DFT results

- TiTa₅C₆ in C2/m: r2SCAN net moment 0.00 μB/atom
- NbTiC in P4/nmm: HISS theoretical band gap 0.00 eV
- RePCl₉ in P1̄: r²SCAN+rVV10 distance to the next valence band of its spin 0.01 eV
- InGaAs₂(100) (P4̄m2) [zincblende (110)]/GeTe(112̄0) (R3m): r²SCAN+rVV10 with HSE06 band edges conduction offset (film less substrate) -0.75 eV